r²SCAN+rVV10 run on Tl3USn2Se6 (No. 12), tin-119 Mössbauer spectra finished: δIS (Sn, rel. to CaSnO3 or SnO2) = 3.78 mm/s, QS(Sn) = -0.07 mm/s, principal component of the electric field gradient at the tin site = 0.79 ×10²¹ V/m², EFG asymmetry parameter η at the Sn site = 0.95
r2SCAN run on MgRh4Zn2Sn (No. 166), tin-119 Mössbauer spectra finished: δIS (Sn, rel. to CaSnO3 or SnO2) = 1.31 mm/s, QS(Sn) = 0.10 mm/s, principal component of the electric field gradient at the tin site = -1.16 ×10²¹ V/m², EFG asymmetry parameter η at the Sn site = 0.00
r2SCAN run on RhSn (No. 194), tin-119 Mössbauer spectra finished: δIS (Sn, rel. to CaSnO3 or SnO2) = 1.81 mm/s, QS(Sn) = -0.50 mm/s, principal component of the electric field gradient at the tin site = 6.01 ×10²¹ V/m², EFG asymmetry parameter η at the Sn site = 0.00
r2SCAN run on SrCa4Al5Sn (P-6m2), 119Sn Mössbauer spectrum finished: δIS (Sn, rel. to CaSnO3 or SnO2) = 2.01 mm/s, QS(Sn) = -0.67 mm/s, principal component of the electric field gradient at the tin site = 8.04 ×10²¹ V/m², EFG asymmetry parameter η at the Sn site = 0.00